Computed values

r2SCAN+rVV10 predicts that monoclinic Cu2SnS3 (010)/tetragonal HgCdTe2 (100) [zincblende (110)] has a W_sep of 0.45 J m-2, a minimum atom–atom distance between film and substrate of 2.52 Å and an interface dipole potential of 0.46 eV.